According to PBE, hexagonal TmPdSn [P-62m, #189] (remark: 4f moments left out) has a total magnetic moment per formula unit of 0.00 μB.
According to PBE+D3, Co2TiSi [Fm-3m] has a total magnetic moment per formula unit of 2.0 μB.
At the PBEsol level, orthorhombic NiFe [Pmm2, #25] (remark: another spin order may be lower) shows a total magnetic moment per formula unit of 3.18 μB.
At the r²SCAN level, LuIr4B4 [P42/n] shows a total magnetic moment per formula unit of 0.00 μB.
At the PW91 level, hexagonal TiFe6Si6 [P6/mmm, #191] shows a total magnetic moment per formula unit of 8.01 μB.
According to r²SCAN, hexagonal CuRhO2 [P63/mmc, #194] has a total magnetic moment per formula unit of 0.00 μB.
At the r2SCAN+U level, rhombohedral InAl2TiO6 [R-3, #148] shows a total magnetic moment per formula unit of 0.00 μB.
At the r2SCAN+rVV10 level, tetragonal Co2Ni [I41/amd, #141] shows a total magnetic moment per formula unit of 4.38 μB.
At the r²SCAN level, orthorhombic Ti7N8 [Fmm2, #42] shows a total magnetic moment per formula unit of 0.00 μB.
At the r²SCAN level, Zr6SnSb [Pm-3] shows a total magnetic moment per formula unit of 0.00 μB.
According to r2SCAN+rVV10, cubic Cr4AgZnS8 [F-43m, #216] has a total magnetic moment per formula unit of 11.04 μB.
According to LDA, HfNbMn2 [P4/mmm] has a total magnetic moment per formula unit of 0.00 μB.
At the r2SCAN+rVV10 level, trigonal CdMn3S4 [P3m1, #156] shows a total magnetic moment per formula unit of 0.00 μB.
At the r2SCAN+rVV10 level, Sc2(SeO3)3 [P63/m] shows a total magnetic moment per formula unit of 0.00 μB.
At the r²SCAN level, orthorhombic Eu5(BO3)3Cl [C2221, #20] shows a total magnetic moment per formula unit of 35.00 μB.
According to r²SCAN, rhombohedral LiBaCoH6 [R3m, #160] has a total magnetic moment per formula unit of 0.00 μB.